Calculations on positive charge carriers (holes) in tetragonal Ca$_{2}$MgSbN (P4/mmm) with r2SCAN+SOC (remark: The undoped crystal's own electrons and holes change the coefficient by 10 μV/K or more up to 10¹⁹ per cm³ at 300 K, up to 10¹⁹ at 600 K and up to 10²⁰ at 900 K, and the second set's often at heavier doping and lower temperature too. Those values hang on the gap, and on giving electrons and holes the same relaxation time. r2SCAN usually makes a gap too narrow. HSE06 gives these bands a gap of 0.05 eV) yield a Seebeck coefficient at 600 K (doping 1e+18 per cm³) of 37 μV/K, a Seebeck coefficient at 600 K (doping 1e+19 per cm³) of 91 μV/K and a Seebeck coefficient at 600 K (doping 1e+20 per cm³) of 89 μV/K.
Calculations on n-type conduction in orthorhombic Sr$_{2}$MgSbAs (Cmc2$_{1}$) with HSE06+SOC yield a Seebeck coefficient at 600 K (doping 1e+18 per cm³) of -509 μV/K, a Seebeck coefficient at 600 K (doping 1e+19 per cm³) of -314 μV/K, a Seebeck coefficient at 600 K (doping 1e+20 per cm³) of -142 μV/K and a Seebeck coefficient at 600 K (doping 1e+21 per cm³) of -58 μV/K.
With r2SCAN+SOC, we obtain for n-type conduction in orthorhombic La$_{2}$ZrO$_{5}$ (Pnma) a Seebeck coefficient at 600 K (doping 1e+18 per cm³) of -738 μV/K, a Seebeck coefficient at 600 K (doping 1e+19 per cm³) of -540 μV/K, a Seebeck coefficient at 600 K (doping 1e+20 per cm³) of -342 μV/K and a Seebeck coefficient at 600 K (doping 1e+21 per cm³) of -147 μV/K.
Calculations on n-type conduction in cubic ErBi (Fm$\bar{3}$m) with r2SCAN+SOC (remark: The undoped crystal's own electrons and holes change the coefficient by 10 μV/K or more up to 10²¹ per cm³ at 300 K, up to 10²¹ at 600 K and up to 10²¹ at 900 K, and the second set's often at heavier doping and lower temperature too. Those values hang on the overlap, and on giving electrons and holes the same relaxation time. r2SCAN can close a real gap. In the DFT code and without spin-orbit coupling, HSE06 gives these bands no gap) yield a Seebeck coefficient at 600 K (doping 1e+18 per cm³) of -12 μV/K, a Seebeck coefficient at 600 K (doping 1e+19 per cm³) of -12 μV/K, a Seebeck coefficient at 600 K (doping 1e+20 per cm³) of -13 μV/K and a Seebeck coefficient at 600 K (doping 1e+21 per cm³) of -17 μV/K.
With HSE06+SOC, we obtain for holes in BaPt (P63/mmc) a Seebeck coefficient at 600 K (doping 1e+18 per cm³) of -23 μV/K, a Seebeck coefficient at 600 K (doping 1e+19 per cm³) of -22 μV/K, a Seebeck coefficient at 600 K (doping 1e+20 per cm³) of -18 μV/K and a Seebeck coefficient at 600 K (doping 1e+21 per cm³) of 36 μV/K.
With HSE06+SOC, we obtain for electrons in Hg2CdTe2Se (Cmc21) a Seebeck coefficient at 600 K (doping 1e+18 per cm³) of -171 μV/K and a Seebeck coefficient at 600 K (doping 1e+19 per cm³) of -74 μV/K.
Calculations on n-type conduction in tetragonal Zn$_{5}$SeS$_{4}$ (I$\bar{4}$m2) with HSE06+SOC yield a Seebeck coefficient at 600 K (doping 1e+18 per cm³) of -371 μV/K, a Seebeck coefficient at 600 K (doping 1e+19 per cm³) of -184 μV/K and a Seebeck coefficient at 600 K (doping 1e+20 per cm³) of -58 μV/K.
Calculations on holes in ZnTe (P6422) with r2SCAN+SOC (remark: The undoped crystal's own electrons and holes change the coefficient by 10 μV/K or more up to 10¹⁸ per cm³ at 900 K, and the second set's often at heavier doping and lower temperature too. Those values hang on the gap, and on giving electrons and holes the same relaxation time. r2SCAN usually makes a gap too narrow. HSE06 gives these bands a gap of 1.28 eV) yield a Seebeck coefficient at 600 K (doping 1e+18 per cm³) of 525 μV/K, a Seebeck coefficient at 600 K (doping 1e+19 per cm³) of 328 μV/K and a Seebeck coefficient at 600 K (doping 1e+20 per cm³) of 148 μV/K.
With HSE06+SOC, we obtain for n-type conduction in monoclinic C$_{12}$H$_{24}$CaCl$_{2}$N$_{6}$O$_{7}$ (C2) a Seebeck coefficient at 600 K (doping 1e+18 per cm³) of -769 μV/K, a Seebeck coefficient at 600 K (doping 1e+19 per cm³) of -570 μV/K, a Seebeck coefficient at 600 K (doping 1e+20 per cm³) of -372 μV/K and a Seebeck coefficient at 600 K (doping 1e+21 per cm³) of -173 μV/K.
With HSE06+SOC, we obtain for n-type conduction in tetragonal Ca$_{4}$SbAsO (I4mm) a Seebeck coefficient at 600 K (doping 1e+18 per cm³) of -448 μV/K, a Seebeck coefficient at 600 K (doping 1e+19 per cm³) of -255 μV/K and a Seebeck coefficient at 600 K (doping 1e+20 per cm³) of -101 μV/K.
Calculations on n-type conduction in monoclinic Dy$_{2}$O$_{2}$(SO$_{4}$) (C2/c) with HSE06 hybrid DFT yield a Seebeck coefficient at 600 K (doping 1e+18 per cm³) of -606 μV/K, a Seebeck coefficient at 600 K (doping 1e+19 per cm³) of -408 μV/K, a Seebeck coefficient at 600 K (doping 1e+20 per cm³) of -219 μV/K and a Seebeck coefficient at 600 K (doping 1e+21 per cm³) of -67 μV/K.
Calculations on positive charge carriers (holes) in orthorhombic Sc$_{2}$S$_{3}$ (Fddd) with HSE06+SOC yield a Seebeck coefficient at 600 K (doping 1e+18 per cm³) of 613 μV/K, a Seebeck coefficient at 600 K (doping 1e+19 per cm³) of 416 μV/K, a Seebeck coefficient at 600 K (doping 1e+20 per cm³) of 229 μV/K and a Seebeck coefficient at 600 K (doping 1e+21 per cm³) of 83 μV/K.
Calculations on n-type conduction in monoclinic BaAgVS$_{4}$ (P2$_{1}$/m) with r2SCAN+SOC (remark: The undoped crystal's own electrons and holes change the coefficient by 10 μV/K or more up to 10¹⁸ per cm³ at 900 K, and the second set's often at heavier doping and lower temperature too. Those values hang on the gap, and on giving electrons and holes the same relaxation time. r2SCAN usually makes a gap too narrow) yield a Seebeck coefficient at 600 K (doping 1e+18 per cm³) of -686 μV/K, a Seebeck coefficient at 600 K (doping 1e+19 per cm³) of -488 μV/K, a Seebeck coefficient at 600 K (doping 1e+20 per cm³) of -295 μV/K and a Seebeck coefficient at 600 K (doping 1e+21 per cm³) of -131 μV/K.
Calculations on n-type conduction in rhombohedral SrTiO$_{3}$ (R$\bar{3}$c) with HSE06+SOC yield a Seebeck coefficient at 600 K (doping 1e+18 per cm³) of -698 μV/K, a Seebeck coefficient at 600 K (doping 1e+19 per cm³) of -500 μV/K, a Seebeck coefficient at 600 K (doping 1e+20 per cm³) of -305 μV/K and a Seebeck coefficient at 600 K (doping 1e+21 per cm³) of -131 μV/K.
Calculations on n-type conduction in monoclinic Hf$_{2}$TeS$_{6}$ (C2/m) with r2SCAN+SOC yield a Seebeck coefficient at 600 K (doping 1e+18 per cm³) of -588 μV/K, a Seebeck coefficient at 600 K (doping 1e+19 per cm³) of -390 μV/K, a Seebeck coefficient at 600 K (doping 1e+20 per cm³) of -196 μV/K and a Seebeck coefficient at 600 K (doping 1e+21 per cm³) of -79 μV/K.
Calculations on positive charge carriers (holes) in orthorhombic TeO$_{3}$ (Pnma) with r2SCAN+SOC yield a Seebeck coefficient at 600 K (doping 1e+18 per cm³) of 810 μV/K, a Seebeck coefficient at 600 K (doping 1e+19 per cm³) of 611 μV/K, a Seebeck coefficient at 600 K (doping 1e+20 per cm³) of 414 μV/K and a Seebeck coefficient at 600 K (doping 1e+21 per cm³) of 222 μV/K.
Calculations on electrons in Cu2HgGeTeS3 (Cm) with HSE06+SOC yield a Seebeck coefficient at 600 K (doping 1e+18 per cm³) of -345 μV/K, a Seebeck coefficient at 600 K (doping 1e+19 per cm³) of -178 μV/K and a Seebeck coefficient at 600 K (doping 1e+20 per cm³) of -85 μV/K.
With r2SCAN+SOC, we obtain for holes in BaBeF4 (Pnma) (remark: The holes are so heavy that they may hop rather than move in bands, which the calculation assumes) a Seebeck coefficient at 600 K (doping 1e+18 per cm³) of 904 μV/K, a Seebeck coefficient at 600 K (doping 1e+19 per cm³) of 705 μV/K, a Seebeck coefficient at 600 K (doping 1e+20 per cm³) of 507 μV/K and a Seebeck coefficient at 600 K (doping 1e+21 per cm³) of 309 μV/K.
With HSE06+SOC, we obtain for positive charge carriers (holes) in triclinic C$_{2}$H$_{18}$N$_{8}$O$_{8}$P$_{2}$ (P$\bar{1}$) a Seebeck coefficient at 600 K (doping 1e+18 per cm³) of 721 μV/K, a Seebeck coefficient at 600 K (doping 1e+19 per cm³) of 522 μV/K, a Seebeck coefficient at 600 K (doping 1e+20 per cm³) of 324 μV/K and a Seebeck coefficient at 600 K (doping 1e+21 per cm³) of 127 μV/K.
Calculations on positive charge carriers (holes) in monoclinic HfSi$_{2}$O$_{6}$ (C2/c) with HSE06+SOC yield a Seebeck coefficient at 600 K (doping 1e+18 per cm³) of 788 μV/K, a Seebeck coefficient at 600 K (doping 1e+19 per cm³) of 589 μV/K, a Seebeck coefficient at 600 K (doping 1e+20 per cm³) of 392 μV/K and a Seebeck coefficient at 600 K (doping 1e+21 per cm³) of 199 μV/K.
With r2SCAN+SOC, we obtain for n-type conduction in colquiriite-type LiSrAlF$_{6}$ a Seebeck coefficient at 600 K (doping 1e+18 per cm³) of -512 μV/K, a Seebeck coefficient at 600 K (doping 1e+19 per cm³) of -316 μV/K and a Seebeck coefficient at 600 K (doping 1e+20 per cm³) of -141 μV/K.
With HSE06 hybrid DFT, we obtain for electrons in Ba2HoSbO6 (Fm-3m) a Seebeck coefficient at 600 K (doping 1e+18 per cm³) of -458 μV/K, a Seebeck coefficient at 600 K (doping 1e+19 per cm³) of -264 μV/K and a Seebeck coefficient at 600 K (doping 1e+20 per cm³) of -103 μV/K.
Calculations on positive charge carriers (holes) in monoclinic CsAlF$_{4}$·2H$_{2}$O (C2/c) with r2SCAN+SOC (remark: The holes are so heavy that they may hop rather than move in bands, which the calculation assumes) yield a Seebeck coefficient at 600 K (doping 1e+18 per cm³) of 826 μV/K, a Seebeck coefficient at 600 K (doping 1e+19 per cm³) of 628 μV/K, a Seebeck coefficient at 600 K (doping 1e+20 per cm³) of 430 μV/K and a Seebeck coefficient at 600 K (doping 1e+21 per cm³) of 232 μV/K.
Calculations on positive charge carriers (holes) in B1 ScAs with HSE06+SOC yield a Seebeck coefficient at 600 K (doping 1e+18 per cm³) of -10 μV/K, a Seebeck coefficient at 600 K (doping 1e+19 per cm³) of -10 μV/K, a Seebeck coefficient at 600 K (doping 1e+20 per cm³) of -9 μV/K and a Seebeck coefficient at 600 K (doping 1e+21 per cm³) of 2 μV/K.